r²SCAN+rVV10 gives W2MoTe6 [P3m1] an electron density of states mass of 2.8 m_e, an effective density of conduction states at 300 K of 1.2e+20 per cm³, a distance to the next conduction band of 0.13 eV, a hole mass of 0.84 m_e, a hole density of states mass of 1.5 m_e and an effective density of valence states at 300 K of 4.5e+19 per cm³.